YbNiC2 (Amm2) by PBEsol => unit cell volume (8 atoms) 92.80 Å³, volume per atom 11.60 Å³
trigonal La₂YAl₃O₉ (P-3m1, trigonal) by SevenNet-l3i5 (machine-learned potential) => unit cell volume 162.3 Å³, number of atoms in the cell 15
ZrNF (F-43m) by PBEsol => unit cell volume (12 atoms) 135.3 Å³
ZrSi5C6 (P-4m2) by PBEsol => unit cell volume 134.8 Å³, number of formula units Z 1
half-Heusler VRuSb by PET-OMat-S (machine-learned potential) => unit cell volume 220.6 Å³, number of formula units Z 4
Cr3PO7 (R3m) by PBE => unit cell volume (hexagonal axes) 385.5 Å³, number of formula units Z 3
Zn4Pb2Se4TeS (Cm) by PBEsol => unit cell volume 646.2 Å³, number of formula units Z 2
tetragonal BaAgTeF (P4/nmm, tetragonal) by r²SCAN+rVV10 => unit cell volume 196.4 Å³, number of atoms in the cell 8